Within PBE0, Ga-site Hf adjacent to Ga-site Sn (Hf<sub>Ga</sub>–Sn<sub>Ga</sub>) in β-Ga<sub>2</sub>O<sub>3</sub> (C2/m, monoclinic) is found to have a binding energy of the complex for (Hf<sub>Ga</sub>–Sn<sub>Ga</sub>)<sup>2+</sup> formed from Hf<sub>Ga</sub><sup>+</sup> + Sn<sub>Ga</sub><sup>+</sup> (positive means attraction) of -0.43 eV. O-site F adjacent to Hf-site Sc (F<sub>O</sub>–Sc<sub>Hf</sub>) in m-HfO<sub>2</sub> was studied in hybrid DFT (HSE06) (remark: the host may rearrange around Sc_Hf(+1)), where its binding energy of the complex for Fermi level at the host's own trapped hole's level (positive means attraction) equals 0.04 eV. Within DFT (r2SCAN), N-site C adjacent to Al-site Ti (C<sub>N</sub>–Ti<sub>Al</sub>) in AlN is found to have a binding energy of the complex for (C<sub>N</sub>–Ti<sub>Al</sub>)<sup>+</sup> formed from C<sub>N</sub><sup>0</sup> + Ti<sub>Al</sub><sup>+</sup> (positive means attraction) of 0.25 eV, a binding energy of the complex for (C<sub>N</sub>–Ti<sub>Al</sub>)<sup>0</sup> formed from C<sub>N</sub><sup>-</sup> + Ti<sub>Al</sub><sup>+</sup> (positive means attraction) of 1.23 eV and a binding energy of the complex for (C<sub>N</sub>–Ti<sub>Al</sub>)<sup>-</sup> formed from C<sub>N</sub><sup>-</sup> + Ti<sub>Al</sub><sup>0</sup> (positive means attraction) of 0.14 eV. Within DFT (r2SCAN), In on Sn's site next to In on Sn's site in alpha-SnO (P4/nmm) is found to have a binding energy of the complex for (In<sub>Sn</sub>–In<sub>Sn</sub>)<sup>2-</sup> formed from In<sub>Sn</sub><sup>-</sup> + In<sub>Sn</sub><sup>-</sup> (positive means attraction) of -0.18 eV. P-site N adjacent to In-site Zn (N<sub>P</sub>–Zn<sub>In</sub>) in InP was studied in DFT (r2SCAN), where its binding energy of the complex for (N<sub>P</sub>–Zn<sub>In</sub>)<sup>-</sup> formed from N<sub>P</sub><sup>0</sup> + Zn<sub>In</sub><sup>-</sup> (positive means attraction) equals -0.12 eV. C-site Cl adjacent to a C vacancy defect (Cl<sub>C</sub>–Vac<sub>C</sub>) in 4H-SiC (P6<sub>3</sub>mc, hexagonal) was studied in hybrid DFT (HSE06) (remark: Cl_C–v_C(+5) may not be converged), where its binding energy of the complex for Fermi energy at the valence band edge (positive means attraction) equals -1.91 eV. Within hybrid DFT (HSE06), Ge-site Y adjacent to a H interstitial defect (Y<sub>Ge</sub>–H<sub>i</sub>) in quartz-type GeO<sub>2</sub> (remark: Y_Ge can rearrange into a lower defect) is found to have a binding energy of the complex for Fermi energy at mid-gap (positive means attraction) of 1.55 eV and a binding energy of the complex for neutral defects (positive means attraction) of 4.95 eV. Mo-site Nb adjacent to S-site P (Nb<sub>Mo</sub>–P<sub>S</sub>) in molybdenite (MoS<sub>2</sub>) (P6<sub>3</sub>/mmc, hexagonal) was studied in hybrid DFT (HSE06), where its binding energy of the complex for (Nb<sub>Mo</sub>–P<sub>S</sub>)<sup>2-</sup> formed from Nb<sub>Mo</sub><sup>-</sup> + P<sub>S</sub><sup>-</sup> (positive means attraction) equals -0.74 eV. Within DFT (r2SCAN), Ga-site Be adjacent to Ga-site Zn (Be<sub>Ga</sub>–Zn<sub>Ga</sub>) in GaSb is found to have a binding energy of the complex for (Be<sub>Ga</sub>–Zn<sub>Ga</sub>)<sup>2-</sup> formed from Be<sub>Ga</sub><sup>-</sup> + Zn<sub>Ga</sub><sup>-</sup> (positive means attraction) of -0.22 eV. Within PBE0, Zr-site Mg adjacent to an O vacancy defect (Mg<sub>Zr</sub>–Vac<sub>O</sub>) in monoclinic ZrO<sub>2</sub> (P2<sub>1</sub>/c, monoclinic) is found to have a binding energy of the complex for (Mg<sub>Zr</sub>–Vac<sub>O</sub>)<sup>0</sup> formed from Mg<sub>Zr</sub><sup>2-</sup> + Vac<sub>O</sub><sup>2+</sup> (positive means attraction) of 1.55 eV, a binding energy of the complex for (Mg<sub>Zr</sub>–Vac<sub>O</sub>)<sup>-</sup> formed from Mg<sub>Zr</sub><sup>2-</sup> + Vac<sub>O</sub><sup>+</sup> (positive means attraction) of 0.88 eV and a binding energy of the complex for (Mg<sub>Zr</sub>–Vac<sub>O</sub>)<sup>2-</sup> formed from Mg<sub>Zr</sub><sup>2-</sup> + Vac<sub>O</sub><sup>0</sup> (positive means attraction) of 0.03 eV. Within hybrid DFT (HSE06), a Si vacancy defect adjacent to an O interstitial defect (Vac<sub>Si</sub>–O<sub>i</sub>) in β-Si<sub>3</sub>N<sub>4</sub> (P6<sub>3</sub>/m, hexagonal) (remark: v_Si–O_i(-2) can rearrange into a lower defect; v_Si–O_i can rearrange into a lower defect; v_Si can rearrange into a lower defect; the host may rearrange around O_i(-2)) is found to have a binding energy of the complex for Fermi energy at mid-gap (positive means attraction) of 0.76 eV. Within hybrid DFT (HSE06), a N vacancy defect adjacent to a H interstitial defect (Vac<sub>N</sub>–H<sub>i</sub>) in sinoite (Si<sub>2</sub>N<sub>2</sub>O) (remark: v_N–H_i(0) can rearrange into a lower defect; v_N–H_i can rearrange into a lower defect; v_N(0) can rearrange into a lower defect; v_N can rearrange into a lower defect) is found to have a binding energy of the complex for Fermi energy at mid-gap (positive means attraction) of 2.54 eV and a binding energy of the complex for neutral defects (positive means attraction) of 3.65 eV.